According to SOGGA, MgGaAlS3Se (space group #8) has a formation energy of -0.93 eV per atom.
At the r²SCAN+rVV10 level, Cs3Sb2Br9 (space group #164) shows a formation energy of -1.35 eV per atom.
At the DFT-LDA level, Ag8Sn3 (space group #12) (remark: doubtful: it includes the strain energy of another functional's geometry) shows a formation energy of 0.00 eV per atom.
At the hybrid DFT (HSE06) level, SrPd2SnP (space group #107) shows a formation energy of -0.86 eV per atom.
According to DFT (r2SCAN), La2Rh2Au (space group #127) has a formation energy of -0.78 eV per atom.
According to DFT (PBEsol), A15 Mo3Ge has a formation energy of -0.20 eV per atom. As measured, it has a formation enthalpy of -21 kJ/mol.
At the DFT (r2SCAN) level, Ti2GeO6 (space group C2/c) (remark: doubtful: it includes the strain energy of another functional's geometry) shows a formation energy of -2.73 eV per atom.
At the DFT (r2SCAN) level, EuScO3 (space group Pnma) shows a formation energy of -3.49 eV per atom.
At the DFT (r2SCAN) level, LiTlO2 (space group #141) shows a formation energy of -1.24 eV per atom.
According to r²SCAN+rVV10, CsInB2N2 (space group #187) has a formation energy of -0.96 eV per atom.
According to r²SCAN+rVV10, HfGeTe (space group P4/nmm) has a formation energy of -0.77 eV per atom.
At the DFT (r2SCAN) level, CuCd2GaSe4 (space group I-4) shows a formation energy of -0.66 eV per atom.